{"compound": "Hf3 O8 Zr1", "space_group": "P4̄m2, #115", "method": "DFT (PBE)", "unit cell volume (12 atoms) [Å³]": 136.3, "volume per atom [Å³]": 11.36}
{"compound": "As1 Cu1 S2 Sc2", "space_group": "R3m, #160", "method": "DFT (r2SCAN)", "volume of the unit cell (hexagonal axes) [Å³]": 341.1, "number of atoms in the cell": 18}